First-principles data

We ran MACE-MPA-0 (machine-learned potential) on NiAlCu2 (space group I-4m2) and found that its lowest optical phonon at the zone centre (negative if imaginary) is 147.8 cm⁻¹.
We ran HLE17 on Zn4SeS2Te (space group I-4) (+1% biaxial strain in the (100) plane) and found that its calculated smallest direct gap is 2.369 eV.
We ran HSE06 hybrid DFT on Lu6CdSnO12 (space group P1) and found that its calculated band gap is 4.6 eV.
We ran r2SCAN+rVV10 on Ag2CdSBr2 (space group Cmc21) and found that its energy above hull is 82 meV/atom, its cohesive energy is 2.78 eV/atom and its density is 5.65 g/cm³.
We ran r2SCAN+rVV10 with HSE06 band edges on a Si-for-Ga substitution in AgCuInGaTe4 (space group I-4) and found that its transition level above valence band (+1/0) is 1.10 eV and its transition level below conduction band (+1/0) is 0.01 eV.
We ran r2SCAN meta-GGA on ScHfRu2 (space group Fm-3m) and found that its colour CIELAB (L*) is 74, its colour CIELAB (a*) is -1, its colour CIELAB (b*) is 4 and its colour CIELAB (C*) is 4.
We ran PET-MAD-S 1.6 (machine-learned potential) on Na2Cu2SeTe (space group P-6m2) and found that its shear modulus (Hill average) is 22.19 GPa, its Young's modulus (Hill average) is 56.39 GPa, its elastic constant C11 is 117.4 GPa, its elastic constant C12 is 50.23 GPa, its elastic constant C13 is 13.95 GPa and its elastic constant C33 is 41.89 GPa.
We ran DFT-LDA on PdGeSe4 (space group P2/m) and found that its density of states within about 0.2 eV of the Fermi level is 0.236 states/eV per atom.
We ran r2SCAN meta-GGA on Nb4GaSi (space group P4/mcc) and found that its resistivity times mean free path along worst axis is 20.2 ×10⁻¹⁶ Ω m².
When TaNb2B6 (space group P6/mmm) is calculated with r2SCAN meta-GGA, the interband ε2 (3 eV) is 6.8 and the interband ε2 (5 eV) is 10.
We ran r2SCAN meta-GGA on Fr2RaP2O6 (space group R-3m) and found that its field gradient Vzz (O) is 7.33 ×10²¹ V/m², its field gradient's asymmetry (O) is 0.27, its quadrupole coupling size (O) is 4.54 MHz and its highest NQR line (O) is 1.34 MHz.
When Co5Ni (space group Amm2) is calculated with r2SCAN meta-GGA, the resistivity times mean free path along worst axis is 10.0 ×10⁻¹⁶ Ω m² and the spin polarisation of current is 66 %.
When Pb2(CO3)Br2 (space group P4/mbm) is calculated with r2SCAN meta-GGA, the nearest neighbours (C–O) is 1.28 Å, the nearest neighbours (Pb–O) is 2.37 Å and the nearest neighbours (Pb–Br) is 3.14 Å.
When Mn6Ni16P7 (space group Fm-3m) is calculated with r2SCAN meta-GGA, the reflectance (450 nm) is 51 %, the reflectance (550 nm) is 52 %, the reflectance (633 nm) is 54 % and the reflectance (650 nm) is 54 %.
When cubic monostrontium ruthenate is calculated with r2SCAN meta-GGA, the absorption of a small sphere in water (400 to 700 nm) is 5.8 μm²/μm³ and the absorption of a small sphere in water (700 to 1350 nm) is 32 μm²/μm³.
When Mg3Au8 (space group C2/m) is calculated with r2SCAN meta-GGA, the volume is 17 Å³ per atom.
When CuCPS (space group R3m) is calculated with DFT (PBEsol), the volume is 19 Å³ per atom.
When ilmenite-type lithium metaarsenate is calculated with HSE06 hybrid DFT, the calculated least direct gap is 6.06 eV and the calculated band gap with spin-orbit coupling is 5.85 eV.
When MgAl10O16 (space group R3m) is calculated with HSE06 hybrid DFT, the electronic permittivity is 2.92, the refractive index is 1.71, the birefringence is 0.012, the reflectance below the gap is 0.069 and the electronic polarisability is 23.4 Å³ per formula unit. As measured, MgAl10O16 (spinel, Fd-3m) has a refractive index of 1.729 (at 589 nm, synthetic).
We ran HSE06 with spin-orbit coupling on La2PtBiSb (space group P-6m2) and found that its separation of the Weyl points nearest the Fermi level by HSE06 is 0.00 Å⁻¹ and its log10 of the conduction electrons per cm³ at 300 K by HSE06 is 18.7.
We ran r2SCAN shifted to the HSE06 gap on La2HfN2Te2 (space group I4/mmm) and found that its refractive index at 589 nm (across c) is 3.56 and its refractive index at 589 nm (along c) is 3.86.
When MoZn7 (space group Fm-3m) is calculated with r2SCAN meta-GGA, the absorption of a small sphere in water (400 to 700 nm) is 8.3 μm²/μm³ and the absorption of a small sphere in water (700 to 1350 nm) is 6.4 μm²/μm³.
We ran r2SCAN+rVV10 on amorphous Si0.64Al0.36O0.69N0.75 (remark: a learned potential made the glass; this method failed its lab check; its conductivities tend to be low) and found that its Allen-Feldman thermal conductivity at 300 K is 1.27 W/(m K) and its thermal diffusivity at 300 K is 0.596 mm²/s.
We ran r2SCAN+rVV10 on La3SnSb4S12 (space group P1) and found that its shear modulus is 21 GPa and its Young's modulus is 52 GPa.